Ru3Sc3As2P (P-62m) by r2SCAN meta-GGA → unit cell volume 141.0 Å³, number of atoms in the cell 9, volume per atom 15.67 Å³
RbGeBr3 (R3m) by r2SCAN+rVV10 → unit cell volume (hexagonal axes, 15 atoms) 506.1 Å³
Bi2In2Te5 (P-3m1) by vdW-DF-C09 → volume of the conventional unit cell (9 atoms) 290.6 Å³
GaZr6C4 (Cmcm) by r2SCAN meta-GGA → volume of the conventional unit cell 670.6 Å³, number of formula units Z 4
Ba2OS (P4/nmm) by rev-vdW-DF2 → unit cell volume (Z = 2) 222.9 Å³, volume per atom 27.86 Å³
alpha-BeCl2 (Ibam) by PET-OMAD-S+D3(BJ) (machine-learned potential) → cell volume V (Z = 4) 249.0 Å³
BiAlNb (Cc) by DFT (PBE) → cell volume 531.8 Å³, number of formula units Z 8
AlInS2 (P-1) by PET-OMat-S (machine-learned potential) → unit cell volume 210.0 Å³, number of formula units Z 2
PdTe2Se3 (Pm) by DFT-LDA → conventional cell volume (Z = 1) 141.3 Å³
Ir7Sb (Fm-3m) by GFN1-xTB (tight binding) → volume of the conventional unit cell 453.0 Å³, number of atoms in the cell 32, volume per atom 14.16 Å³
Au2Mg3Ge4 (C2/m) by MACE-MPA-0 (machine-learned potential) → conventional cell volume (18 atoms) 354.4 Å³
WS2 (Pnma) by MACE-MPA-0 (machine-learned potential) → cell volume 228.2 Å³, number of atoms in the cell 12